{"formula": "AlCu", "sg": "P6/mmm", "xc": "EAM (force field)", "cell volume V (Z = 3) [Å³]": 88.80}
{"formula": "K2Mg3GeP4", "sg": "C222", "xc": "PET-MAD-S 1.6 (machine-learned potential)", "conventional cell volume (20 atoms) [Å³]": 494.0, "volume per atom [Å³]": 24.70}
{"formula": "CdInBiSe", "sg": "R3m", "xc": "r²SCAN", "cell volume (hexagonal axes) [Å³]": 405.2, "number of formula units Z": 3, "volume per atom [Å³]": 33.77}
{"formula": "YSc2N", "sg": "R-3m", "xc": "GGA-PBEsol", "conventional cell volume (hexagonal axes, 12 atoms) [Å³]": 228.3}
{"formula": "BaRh2Sn", "sg": "Pmmn", "xc": "r²SCAN", "unit cell volume (8 atoms) [Å³]": 197.4, "volume per atom [Å³]": 24.68}
{"formula": "MgScCu2Ag2", "sg": "Imm2", "xc": "r2SCAN-L", "unit cell volume (Z = 2) [Å³]": 203.1}
{"formula": "SrLaAlO4", "sg": "I4mm", "xc": "GGA-PBE", "conventional cell volume (14 atoms) [Å³]": 182.0}
{"formula": "Hf4CO", "sg": "Cmmm", "xc": "GGA-PBEsol", "volume of the unit cell (Z = 2) [Å³]": 185.7}